DFT results

At the r2SCAN meta-GGA level, FrTbO2 (P6_3/mmc) shows a VB1–VB2 splitting of 0.17 eV.
According to HSE06 hybrid DFT, ordered La2Se0.75S2.25 (Pm) has a highest phonon frequency at q = 0 for the cell used in the calculation of 299.3 cm^-1 and an alloy formation enthalpy from the Pnma parent compounds La2S3 and La2Se3 of 4.113 meV/atom.
At the r2SCAN meta-GGA level, TiMnCo2Rh2Al2 (P-4m2) shows a size of the Mn NMR quadrupolar coupling CQ of 2.94 MHz, a highest zero-field quadrupole resonance frequency of the Mn nuclei of 0.881 MHz, a zz component of the Co electric-field-gradient tensor in its principal axis system of -1.76 ×10²¹ V/m², an asymmetry parameter of the electric field gradient at Co of 0.33, a size of the Co NMR quadrupolar coupling CQ of 17.8 MHz and a highest zero-field quadrupole resonance frequency of the Co nuclei of 3.78 MHz.
According to r²SCAN with spin–orbit coupling, La6MnBi2 (P-62m) has an orbital moment μL of Mn for spins parallel to the a axis of -0.014 μ_B.
At the r2SCAN meta-GGA level, CsLaSiO4 (P2_1/m) shows an energy above the ground-state hull of 26 meV/atom, a cohesive energy (E_coh) of 6.06 eV per atom and a ρ_calc of 4.62 g/cm³.
According to r²SCAN+rVV10, an Au(111) coating on TiO2(110) (rutile type) has an equilibrium interfacial distance d0 of 2.24 Å.
According to DFT (PBEsol), AgCo2GaTe4 (I-42m) (remark: not the ground state; doubtful) has a volume of 25.4 Å^3/atom.
According to r2SCAN meta-GGA, ordered Mg0.75Zn0.25O (Cm) (remark: signs depend on the cell's orientation) has a Pockels coefficient r53 of -0.58 pm/V, a Pockels coefficient r23 of 0.46 pm/V, a Pockels coefficient r31 of -0.33 pm/V and a Pockels coefficient r42 of 0.31 pm/V.
According to r²SCAN+U, NiAl2GeO6 (R3) has an avg. on-site spring constant k of Ni of 240 N/m, an avg. on-site spring constant k of Al of 308 N/m, an avg. on-site spring constant k of Ge of 457 N/m and an avg. on-site spring constant k of O of 280 N/m.
At the r2SCAN meta-GGA level, Ti2Ir2PdCuAl2 (P-4m2) shows a K0 of 202 GPa.
At the r2SCAN meta-GGA level, Y on Ti's site next to interstitial H in anatase TiO2 (I41/amd) shows an association energy for Y_Ti⁰ + H_i⁺¹ → (Y_Ti–H_i)⁺¹ (isolated defects minus complex) of 0.31 eV and an association energy for Y_Ti⁻¹ + H_i⁺¹ → (Y_Ti–H_i)⁰ (isolated defects minus complex) of 0.39 eV.
According to HSE06+D3(BJ), HfTaSe4 (P-3m1) (remark: doubtful: it includes the strain energy of another functional's geometry) has an enthalpy of formation of -1.17 eV per atom.